Simulation summary

1. PdCrN4H12O4 (space group I41/amd, tetragonal): r2SCAN+rVV10 shifted to the HSE06 gap refractive index at long wavelengths 1.81, electronic permittivity 3.28, refractive index at 589 nm 1.86, birefringence at long wavelengths 0.061, birefringence at 589 nm 0.068, Abbe number 24
2. LiBC (space group P63/mmc): r2SCAN shifted to the HSE06 gap refractive index at long wavelengths 3.05, electronic permittivity 9.31, refractive index at 589 nm 4.98, birefringence at long wavelengths 0.457, birefringence at 589 nm 1.531, onset of direct absorption at 1 per μm 1.94 eV
3. C16H16BrNO (space group P21, monoclinic): r2SCAN+rVV10 shifted to the HSE06 gap refractive index at long wavelengths 1.78, electronic permittivity 3.17, refractive index at 589 nm 1.83, birefringence at long wavelengths 0.177, birefringence at 589 nm 0.211, Abbe number 22
4. Li2FeIn(P2O7)2 (space group P1): r2SCAN+U shifted to the HSE06 gap refractive index at long wavelengths 1.64, electronic permittivity 2.69, refractive index at 589 nm 1.66, birefringence at long wavelengths 0.027, birefringence at 589 nm 0.031, Abbe number 40
5. UInCsBr6 (space group P-31c, trigonal): r2SCAN+U shifted to the HSE06 gap refractive index at long wavelengths 1.77, electronic permittivity 3.13, refractive index at 589 nm 1.84, birefringence at long wavelengths 0.067, birefringence at 589 nm 0.102, onset of direct absorption at 1 per μm 2.58 eV
6. K3NbO9As2 (space group Pnma, orthorhombic): r2SCAN shifted to the HSE06 gap refractive index at long wavelengths 1.72, electronic permittivity 2.94, refractive index at 589 nm 1.74, birefringence at long wavelengths 0.034, birefringence at 589 nm 0.033, Abbe number 39
7. PbNa6I8 (space group Fm-3m, cubic): r2SCAN+rVV10 shifted to the HSE06 gap refractive index at long wavelengths 1.99, electronic permittivity 3.95, refractive index at 589 nm 2.07, Abbe number 17, onset of direct absorption at 1 per μm 4.16 eV, calculated onset above band gap 0.22 eV
8. C15H13F2NO4 (space group P-1, triclinic): r2SCAN+rVV10 shifted to the HSE06 gap refractive index at long wavelengths 1.77, electronic permittivity 3.13, refractive index at 589 nm 1.84, birefringence at long wavelengths 0.389, birefringence at 589 nm 0.500, Abbe number 12
9. TiLu2O5 (space group Pnma, orthorhombic): r2SCAN shifted to the HSE06 gap refractive index at long wavelengths 2.00, electronic permittivity 4.00, refractive index at 589 nm 2.03, birefringence at long wavelengths 0.028, birefringence at 589 nm 0.030, Abbe number 40
10. Li3Y2AcS6 (space group C2/m): r2SCAN shifted to the HSE06 gap refractive index at long wavelengths 2.27, electronic permittivity 5.14, refractive index at 589 nm 2.37, birefringence at long wavelengths 0.086, birefringence at 589 nm 0.100, Abbe number 16
11. C24H32CuN8O4S2 (space group P-1): r2SCAN+rVV10 shifted to the HSE06 gap refractive index at long wavelengths 1.71, electronic permittivity 2.94, refractive index at 589 nm 1.74, birefringence at long wavelengths 0.195, birefringence at 589 nm 0.216, Abbe number 33
12. C2H8N10O4 (space group P21/c): r2SCAN+rVV10 shifted to the HSE06 gap refractive index at long wavelengths 1.78, electronic permittivity 3.18, refractive index at 589 nm 1.82, birefringence at long wavelengths 0.267, birefringence at 589 nm 0.285, Abbe number 27